First-principles data

Ti2WCu in P4/mmm by PBEsol → directionally averaged resistivity–mean free path product 8.307 10⁻¹⁶ Ω m², in-plane ρλ product 7.819 10⁻¹⁶ Ω m², bulk resistivity × MFP, c direction 9.490 10⁻¹⁶ Ω m², Poisson's ratio νH in the Hill approximation 0.339, longitudinal wave velocity of the polycrystalline aggregate 5.039 km/s, shear sound speed (polycrystalline) 2.490 km/s
NiPd2Ga8 in C2/m by r²SCAN → Ni-site Vzz 1.60 ×10²¹ V/m², nickel electric field gradient (EFG) asymmetry parameter 0.82, size of the Ni NMR quadrupolar coupling CQ 6.25 MHz, max. NQR freq. (Ni) 3.46 MHz, Pd-site Vzz 1.68 ×10²¹ V/m², palladium electric field gradient (EFG) asymmetry parameter 0.79
PdMgSr in Pnma, No. 62 by r²SCAN → hyperbolic window width 0.00 eV, mean interband ε″ (800–2500 nm) 36
PtSr₃O₄ in I4/mmm, No. 139, with the lattice vectors of Ba₃PtO₄ by HSE06 → computed min. direct gap 3.460 eV